Bi₂Se₃ (bismuth selenide) (C2/m, no. 12); r²SCAN+rVV10; magnetic moment 0.00 μB/atom